In the lab, ZnS (cubic, F-43m) at ambient pressure shows a hole mobility of 0.001 m²/(V s) (298 K). In the lab, ZnS (sphalerite, F-43m) at ambient pressure shows an electron mobility of 180 cm²/(V s) (298 K). zinc-blende ZnS (space group F-43m) (at a pressure of 10 GPa) was studied in PBEsol on HSE06 bands + spin-orbit coupling, where its electron mobility at 300 K (mean over directions) equals 420.2 cm²/(V s) and its hole mobility at 300 K (mean over directions) equals 67.07 cm²/(V s).